Calculated properties

Formula & Space group & Theory & Result \\
\hline
NbPdGa & I4mm, no. 107 & DFT (PBEsol) & volume of the conventional unit cell 91.33 Å³; number of formula units Z 2 \\
B2 MgAu & Pm$\bar{3}$m, no. 221 & AM05 & volume of the conventional unit cell (Z = 1) 35.11 Å³; volume per atom 17.55 Å³ \\
RbCr$_2$OsO$_6$ & P6$_3$22, no. 182 & r2SCAN+U & volume of the conventional unit cell (20 atoms) 312.0 Å³ \\
L21 TaNi$_2$Al & - & SCAN & volume of the conventional unit cell 205.9 Å³; number of formula units Z 4; volume per atom 12.87 Å³ \\
Ac$_2$HfN$_2$Se$_2$ & I4/mmm, no. 139 & revTPSS & volume of the conventional unit cell (Z = 2) 296.5 Å³ \\
P$_2$Se$_3$ & P$\bar{3}$m1, no. 164 & r2SCAN+D3(BJ) & volume of the conventional unit cell (5 atoms) 104.7 Å³ \\
Sc2Zr5O13 & R3 & DFT (PBEsol) & volume of the conventional unit cell (hexagonal axes, 120 atoms) 1357 Å³ \\
BaPdZnIn & R3m, no. 160 & HSEsol & volume of the conventional unit cell (hexagonal axes, Z = 3) 315.5 Å³ \\
GeHf2O6 & C222 & SevenNet-0 (machine-learned potential) & volume of the conventional unit cell (Z = 2) 400.7 Å³; volume per atom 22.26 Å³ \\
In$_2$Al$_3$PAs$_4$ & Imm2, no. 44 & MACE-MPA-0 (machine-learned potential) & volume of the conventional unit cell 501.6 Å³; number of atoms in the cell 20 \\
SrLa3Co3C3 & Pmmm & r2SCAN meta-GGA & volume of the conventional unit cell (10 atoms) 213.1 Å³ \\
Y$_2$TeH$_4$ & R$\bar{3}$m, no. 166 & MACE-MPA-0 (machine-learned potential) & volume of the conventional unit cell (hexagonal axes, 21 atoms) 294.3 Å³ \\
Sn$_2$Ge$_3$Si$_3$ & P3m1, no. 156 & DFT (PBEsol) & volume of the conventional unit cell 194.8 Å³; number of formula units Z 1 \\
Nb$_2$VC$_2$ & C2/m, no. 12 & r2SCAN meta-GGA & volume of the conventional unit cell (Z = 4) 244.2 Å³ \\
B1 RbF & - & SevenNet-0 (machine-learned potential) & volume of the conventional unit cell (Z = 4) 187.8 Å³ \\
La$_2$TiPt$_4$Ga$_3$ & P$\bar{4}$m2, no. 115 & r2SCAN meta-GGA & volume of the conventional unit cell (10 atoms) 196.7 Å³; volume per atom 19.67 Å³ \\